{"compound": "cubic Ca8N4S", "space_group": "F-43m", "method": "r2SCAN", "mean longitudinal optical phonon energy [meV]": 49}
{"compound": "orthorhombic aluminium monobromide (AlBr)", "space_group": "Cmcm", "method": "a fit to the RPA's screening (on r²SCAN's bands)", "inverse screening radius [Å⁻¹]": 1.08}
{"compound": "Ga (010) coating on HfO2 (001) (baddeleyite type)", "method": "r²SCAN+rVV10 with HSE06 band edges", "electron barrier height [eV]": 1.37}
{"compound": "tetragonal ordered Rb0.5Na0.5MgP", "space_group": "P4mm", "method": "r²SCAN+rVV10 shifted to the HSE06 gap", "long-wavelength refractive index": 2.48, "optical dielectric constant": 6.13, "n(589 nm)": 2.85, "static electronic birefringence": 0.016, "double refraction for 589 nm light": 0.043, "direct absorption onset at α = 1 μm⁻¹ [eV]": 2.05}
{"compound": "trigonal TiSb2Rh9", "space_group": "P-3m1", "system": "lattice parameters set to TiV2Rh9 values", "method": "PBEsol", "lowest ω_opt(Γ) (< 0 if imaginary) [1/cm]": 99.45}
{"compound": "orthorhombic BaAuSeF", "space_group": "Cmme", "method": "r2SCAN", "temperature coefficient of the conduction band edge at 300 K (fixed lattice) [meV/K]": -0.30, "fixed-lattice zero-point renormalisation of the conduction band edge [meV]": -60, "fixed-lattice ΔE_CBM(300 K) [meV]": -129}
{"compound": "tetragonal ZrNb2Ru3", "space_group": "P4/mmm", "method": "r2SCAN", "Nb quadrupolar coupling constant CQ (absolute value) [MHz]": 0.871, "highest nuclear quadrupole resonance frequency of niobium [MHz]": 0.145}
{"compound": "trigonal K2Ca2Si2O7", "space_group": "P-31m", "method": "r2SCAN", "band gap Eg neglecting spin-orbit coupling (r2SCAN) [eV]": 5.62}
{"compound": "tetragonal lutetium tetraboride (LuB4)", "space_group": "P4/mbm", "method": "r2SCAN", "C11 [GPa]": 472, "C12 [GPa]": 90.8, "C13 [GPa]": 27.1, "C33 [GPa]": 455, "C44 [GPa]": 87.9, "C66 [GPa]": 120}
{"compound": "Sc2TiIn", "space_group": "Cmcm", "method": "r2SCAN", "remark": "metallic, and in good metals electrons carry most of the heat", "Pugh ratio (K/G)": 1.78, "longitudinal speed of sound [km/s]": 5.18, "transverse sound velocity [km/s]": 2.94, "average sound velocity [km/s]": 3.26, "ΘD [K]": 348, "κ_min [W m-1 K-1]": 0.79}
{"compound": "tetragonal Zr3Te", "space_group": "I-4", "method": "r2SCAN", "particle elongation (Gibbs–Wulff construction)": 1, "equilibrium crystal shape (ECS) flatness": 1.13, "area fraction of the dominant facet family in the Wulff shape [%]": 28, "weighted surface energy γ̄ (Wulff shape) [J/m²]": 1.348, "5 nm particle formation energy [eV/atom]": -0.337, "sphericity of the Wulff shape": 0.97}
{"compound": "Li2AgAsS4", "space_group": "I-42m", "system": "+3% biaxial strain in the (100) plane", "method": "PBEsol", "lowest ω_opt(Γ) (< 0 if imaginary) [1/cm]": 52.15, "⟨ε∞⟩": 6.449, "mean long-wavelength refractive index": 2.539}